C13H14ClN3O3 in #2; r2SCAN+SOC; SOC-corrected r2SCAN band gap 3.57 eV
CsBiZnTe3 in Cmcm; r2SCAN+SOC; SOC-corrected r2SCAN band gap 0.29 eV
Cs5P2I in I4/mcm; r2SCAN+SOC; SOC-corrected r2SCAN band gap 0.47 eV